Calculated properties

BiTe2 (bismuth telluride) (C2/m, No. 12) was studied in HSE06 + SOC, where its undoped electrical conductivity over relaxation time at 300 K equals 0.068 ×10¹⁸ per Ω m s, its undoped electrical conductivity over relaxation time at 600 K equals 0.78 ×10¹⁸ per Ω m s and its undoped electrical conductivity over relaxation time at 900 K equals 2.5 ×10¹⁸ per Ω m s.
Within revTPSS, Pt2Ag intermetallic (P-3m1, No. 164) is found to have an average volume per atom of 15.4 Å³ per atom.
Within r²SCAN, Ti3MnFe2N (titanium manganese iron nitride) (Fd-3m, No. 227) is found to have a shear modulus G of 117 GPa and a Young's modulus of 282 GPa.
A neutral Pt vacancy (V_{Pt}) (next to 2 Mo and 10 Pt) in MoPt5 intermetallic (P-62m, No. 189) (36-atom cell, Pt-rich) was studied in PET-MAD-S 1.6 (machine-learned potential), where its E_form equals 1.37 eV.